First-principles data

Formula, Space group, Theory, Result
alluaudite Fe3Na2O12P3, -, r²SCAN+U, single-crystal elastic constant C44 52.7 GPa; single-crystal elastic constant C55 64.9 GPa; single-crystal elastic constant C66 10.3 GPa; single-crystal elastic constant C15 17.6 GPa; single-crystal elastic constant C25 8.2 GPa; single-crystal elastic constant C35 -4.8 GPa
Au2BaGa5, C2/m, DFT-r2SCAN, single-crystal elastic constant C11 115 GPa; single-crystal elastic constant C12 50.7 GPa; single-crystal elastic constant C13 55.7 GPa; single-crystal elastic constant C22 126 GPa; single-crystal elastic constant C23 41.3 GPa; single-crystal elastic constant C33 83.4 GPa
ordered Mg0.5Zn0.5Te, P3m1, r²SCAN+rVV10, single-crystal elastic constant C11 67.5 GPa; single-crystal elastic constant C12 33.5 GPa; single-crystal elastic constant C13 27.6 GPa; single-crystal elastic constant C33 83.2 GPa; single-crystal elastic constant C44 13.4 GPa; single-crystal elastic constant C14 0.5 GPa
C4MoTi3, I4/mmm, DFT-r2SCAN, single-crystal elastic constant C11 615 GPa; single-crystal elastic constant C12 134 GPa; single-crystal elastic constant C13 130 GPa; single-crystal elastic constant C33 596 GPa; single-crystal elastic constant C44 201 GPa; single-crystal elastic constant C66 204 GPa